{"formula": "La₃Rh₂ intermetallic", "sg": "R3̄, No. 148", "xc": "r2SCAN", "cell volume V (hexagonal axes, 45 atoms) [Å³]": 1191}